Simulation summary

When ML PtSe2/Ca2N is calculated with r2SCAN+rVV10 (remark: the sheet didn't stay whole), the work of separation without relaxation is 2.080 J/m², the height of the monolayer above the substrate surface is 2.442 Å, the WF of the contact is 3.592 eV and the VL shift on addition of the two-dimensional layer is 1.149 eV. We ran r2SCAN+rVV10 on monolayer Bi2Se3 on As(0001) and found that its work of separation without relaxation is 0.273 J/m², its height of the monolayer above the substrate surface is 3.26 Å, its WF of the contact is 4.25 eV and its VL shift on addition of the two-dimensional layer is 0.451 eV. When ML GaSe/CoSi2(111) is calculated with r2SCAN+rVV10, the work of separation without relaxation is 0.348 J/m², the height of the monolayer above the substrate surface is 3.11 Å, the WF of the contact is 5.24 eV and the VL shift on addition of the two-dimensional layer is -0.159 eV. We ran r2SCAN+rVV10 on ML MoS2/HfN(100) and found that its work of separation without relaxation is 1.51 J/m², its height of the monolayer above the substrate surface is 2.77 Å, its WF of the contact is 2.25 eV and its VL shift on addition of the two-dimensional layer is 2.33 eV. When ML WSSe (S side down)/PtTe is calculated with r2SCAN+rVV10, the work of separation without relaxation is 0.328 J/m², the height of the monolayer above the substrate surface is 3.40 Å, the WF of the contact is 4.77 eV and the VL shift on addition of the two-dimensional layer is -0.621 eV. We ran r2SCAN+rVV10 on ML SnS2/graphite and found that its work of separation without relaxation is 0.296 J/m², its height of the monolayer above the substrate surface is 3.40 Å, its WF of the contact is 4.41 eV and its VL shift on addition of the two-dimensional layer is 0.783 eV. When ML ZrNCl/Ru(10-10) is calculated with r2SCAN+rVV10, the work of separation without relaxation is 0.597 J/m², the height of the monolayer above the substrate surface is 2.589 Å, the WF of the contact is 4.864 eV and the VL shift on addition of the two-dimensional layer is -0.182 eV. When ML GaSe/Mo(100) is calculated with r2SCAN+rVV10 (remark: the sheet didn't stay whole), the work of separation without relaxation is 4.780 J/m², the height of the monolayer above the substrate surface is 1.744 Å, the WF of the contact is 3.909 eV and the VL shift on addition of the two-dimensional layer is 1.149 eV. We ran r2SCAN+rVV10 on ML arsenene/W(100) (remark: the sheet didn't stay whole) and found that its work of separation without relaxation is 5.125 J/m², its height of the monolayer above the substrate surface is 1.784 Å, its WF of the contact is 4.226 eV and its VL shift on addition of the two-dimensional layer is 0.094 eV. When monolayer MoSi2N4 on PdTe2 is calculated with r2SCAN+rVV10, the work of separation without relaxation is 0.275 J/m², the height of the monolayer above the substrate surface is 3.524 Å, the WF of the contact is 4.798 eV and the VL shift on addition of the two-dimensional layer is -0.212 eV.